First-principles data

HSE06 hybrid DFT run on K2SnTe3 (space group #64) finished: formation energy = -0.79 eV per atom
r2SCAN with HSE06 band edges run on MgBeSi2P4 (space group #82), silicon vacancy, Wyckoff position 2d (0, 0.5, 0.75), growth conditions most favorable for the defect finished: formation energy with Fermi level at valence band top (charge +2) = 0.85 eV, formation energy with Fermi level at valence band top (charge +1) = 1.35 eV, formation energy with Fermi level at valence band top (charge 0) = 2.02 eV, formation energy with Fermi level at valence band top (charge -1) = 4.15 eV, formation energy with Fermi level at valence band top (charge -2) = 6.43 eV, formation energy with Fermi level at valence band top (charge -3) = 8.80 eV